DFT results

chalcopyrite ZnGeP2 [I-42d], +1% biaxial strain in the (110) plane by r²SCAN => length of lattice vector a 5.461 angstrom, c-axis lattice parameter 10.84 angstrom, mass per unit volume 4.110 g/cc, nearest-neighbor distance averaged over all atoms 2.346 angstrom, shortest Zn nearest-neighbour distance 2.366 angstrom, longest Zn–neighbour distance in the first coordination sphere 2.379 angstrom [expt.: unstrained ZnGeP2 (I-42d): a = 5.465 Å; unstrained ZnGeP2 (chalcopyrite, I-42d): density 4.17 g/cm³]
CaZnIn [P31m, No. 157], Ga substitutional on Zn (GaZn), 1 out of 9 by r²SCAN => length of lattice vector a 7.417 angstrom, c-axis lattice parameter 4.528 angstrom, average nearest-neighbor distance at the 6-coordinate dopant site 2.976 angstrom, change in cell volume per atom 0.114 %
Sr2CuO2Se [P4/mmm] by r²SCAN => length of lattice vector a 3.911 angstrom, c-axis lattice parameter 6.954 angstrom, mass per unit volume 5.461 g/cc, nearest-neighbor distance averaged over all atoms 2.387 angstrom, Sr–neighbour distance averaged over the 4 closest atoms 2.581 angstrom
CdSnSe2 [P-1, No. 2] by r²SCAN => length of lattice vector a 4.141 angstrom, lattice constant b 7.180 angstrom, c-axis lattice parameter 10.91 angstrom
A15 Nb3Sn [Pm-3n] by revPBE+D3 => length of lattice vector a 5.221 angstrom [expt.: a = 5.29 Å (A15, annealed at 1200 C)]
NaSmP2S6 [P21/c, No. 14] by OFR2 => length of lattice vector a 11.589 angstrom, lattice constant b 7.299 angstrom, c-axis lattice parameter 10.999 angstrom, lattice angle β 111.81 deg
Ti3Sn [Pmmn, No. 59], under uniaxial strain of -1% in the [001] direction by r²SCAN => length of lattice vector a 4.770 angstrom, lattice constant b 5.724 angstrom, c-axis lattice parameter 5.212 angstrom, mass per unit volume 6.121 g/cc, nearest-neighbor distance averaged over all atoms 2.845 angstrom, shortest Sn nearest-neighbour distance 2.863 angstrom [expt.: unstrained Ti3Sn (P63/mmc): density 6 g/cm³]
vacancy-ordered double perovskite Cs2GeCl6 by HSE => length of lattice vector a 10.49 angstrom, mass per unit volume 3.174 g/cc, nearest-neighbor distance averaged over all atoms 2.620 angstrom [expt.: a = 10.21 Å (I1_1), density 3.45 g/cm³ ((NH4)2PtCl6 type, single crystal)]
LaY3Co2In2 [Cm] by r²SCAN => length of lattice vector a 14.99 angstrom, lattice constant b 3.725 angstrom, c-axis lattice parameter 7.068 angstrom, mass per unit volume 6.345 g/cc, nearest-neighbor distance averaged over all atoms 2.637 angstrom, conventional-cell β 92.57 deg
Hf3Si2 [P4/mbm, No. 127], Ir substitutional on Si (IrSi), 1 out of 12 by r²SCAN => length of lattice vector a 7.007 angstrom, c-axis lattice parameter 3.686 angstrom, average nearest-neighbor distance at the 9-coordinate dopant site 2.751 angstrom, change in cell volume per atom 0.898 %